compound	space group	functional	total magnetic moment per atom [μ_B/atom]
MnAgAuZn	F-43m	r2SCAN meta-GGA	1.07
monoclinic Ga5P3Te3	Cm	r2SCAN meta-GGA	0.00